Simulation summary

* Zn4Au5Ag (P4/mmm, tetragonal): DFT (r2SCAN) absorption of a small sphere in water (400 to 700 nm) 19 μm²/μm³, absorption of a small sphere in water (700 to 1350 nm) 1.1 μm²/μm³